Simulation summary

DFT-r2SCAN run on Cd₂SnSiAs₄ (Ama2, #40) finished: cell volume V = 840.4 Å³, number of formula units Z = 4, volume per atom = 26.26 Å³
DFT-r2SCAN run on CuScTi2S6 (P1) finished: unit-cell volume (10 atoms) = 195.3 Å³, volume per atom = 19.53 Å³
DFT-PBEsol run on AgLuTe₂ (P-3m1, #164) finished: unit cell volume = 106.0 Å³, number of atoms in the cell = 4
MACE-MPA-0 (machine-learned potential) run on GdYO₃ (P3m1, #156) finished: unit-cell volume = 70.69 Å³, number of formula units Z = 1
DFT-HSE06 run on TaW2Ti (C2/m) finished: cell volume = 131.1 Å³, number of formula units Z = 2
CHGNet 0.3.0 (machine-learned potential) run on MoPt₂ (Immm, #71) finished: conventional cell volume = 93.11 Å³, number of formula units Z = 2
r2SCAN+D4+SOC run on Bi2S2BrCl (Pmm2) finished: volume of the conventional unit cell (6 atoms) = 176.9 Å³
DFT-PBEsol run on Ti₂MoNi (P4/mmm, #123) finished: conventional cell volume (4 atoms) = 56.95 Å³
DFT-PBEsol run on LaAl₄ (I4/mmm, #139) finished: cell volume = 207.6 Å³, number of formula units Z = 2
DFT-PBEsol run on WMo₅C₆ (Amm2, #38) finished: volume of the unit cell = 244.9 Å³, number of formula units Z = 2
DFT-PBEsol run on HgGa₄P₄Te (R3m, #160) finished: cell volume (hexagonal axes, Z = 3) = 671.5 Å³
DFT-r2SCAN run on Na₆PO₅Br (F-43m, #216) finished: unit cell volume = 820.7 Å³, number of atoms in the cell = 52
DFT-r2SCAN run on HfPdCuSn₂ (I-4m2, #119) finished: conventional cell volume = 192.6 Å³, number of atoms in the cell = 10
BLYP run on Na2In3Br2Cl3 (Cm) finished: cell volume V = 654.0 Å³, number of atoms in the cell = 20
vdW-DF3-opt2 run on SnTe (tin telluride) (P6₃mc, #186) finished: cell volume (8 atoms) = 272.8 Å³, volume per atom = 34.11 Å³
MS-B86bl run on MgZr₃ (Pmmn, #59) finished: cell volume (Z = 2) = 182.1 Å³, volume per atom = 22.76 Å³
r2SCAN+U+rVV10 run on Ni(UO₂)₂(AsO₄)₂·12H₂O (P-1, #2) finished: unit-cell volume (53 atoms) = 538.0 Å³
DFT-r2SCAN run on La₄Tc₃O₁₂ (R-3, #148) finished: cell volume (hexagonal axes, 57 atoms) = 726.2 Å³
DFT-HSE06 run on Sr2Y2O4IBr (P4mm) finished: unit cell volume (20 atoms) = 443.3 Å³
r2SCAN+D4 run on Ga₄TeSeS₂ (P3m1, #156) finished: cell volume = 195.8 Å³, number of atoms in the cell = 8
PET-MAD-S 1.6+D3(BJ) (machine-learned potential) run on Al₃P₂Sb (P-4m2, #115) finished: volume of the unit cell = 274.9 Å³, number of atoms in the cell = 12
r2SCAN+rVV10 run on Pb₄La₂O₇ (P-1, #2) finished: conventional cell volume (Z = 2) = 504.9 Å³
DFT-r2SCAN run on BaNiS3 (P63/mmc) finished: unit cell volume (10 atoms) = 217.0 Å³, volume per atom = 21.70 Å³
DFT-r2SCAN run on VFeCoGa (P4/nmm, #129) (remark: doubtful: the cells may be in different spin or electronic states, so their differences needn't come from the stated change) finished: unit cell volume = 95.67 Å³, number of atoms in the cell = 8, volume per atom = 11.96 Å³
r2SCAN+U+rVV10 run on VF5 (I4/m) finished: cell volume V (12 atoms) = 146.4 Å³
vdW-DF3-opt1 run on InBPSb (R3m, #160) finished: cell volume (hexagonal axes) = 261.8 Å³, number of formula units Z = 3, volume per atom = 21.82 Å³
DFT-r2SCAN run on ScW₄C₅ (P6₃/mmc, #194) finished: volume of the unit cell = 212.8 Å³, number of atoms in the cell = 20
HSEsol run on CuPS (Cm) finished: unit cell volume (12 atoms) = 218.2 Å³, volume per atom = 18.18 Å³
r2SCAN+rVV10 run on MnCr₂TeO₈ (Cmmm, #65) (remark: not the ground state) finished: unit cell volume = 241.8 Å³, number of atoms in the cell = 24
DFT-PBEsol run on Ba2TlTaO6 (Fm-3m) finished: cell volume V (40 atoms) = 592.7 Å³
BLYP run on Ni₅GeSn (P4/mmm, #123) finished: unit cell volume (7 atoms) = 99.48 Å³, volume per atom = 14.21 Å³
DFT-PBEsol run on SnSi₅ (Imm2, #44) finished: conventional cell volume (Z = 2) = 265.2 Å³